First-principles data

## cubic Ti₅Mo₃ (Im3̄m)
HSE results
theoretical band gap: 0.0 eV
experiment: Ti0.625Mo0.375 (alloy, bcc, Im-3m): band gap = 0 eV (a metal, no gap)

## monoclinic C₁₃H₈Cl₂O (C2/c)
HSE results
theoretical band gap: 3.7 eV

## trigonal NiIr₂F₉ (P321)
r2SCAN+U results
magnetisation: 0.076 T
spin polarisation at Fermi level: 100 %

## monoclinic Sr₈P₅ (C2/m)
r2SCAN+rVV10 results
states at the Fermi level per eV per atom of its element (Sr 4d): 0.11
states at the Fermi level per eV per atom of its element (P 3p): 0.071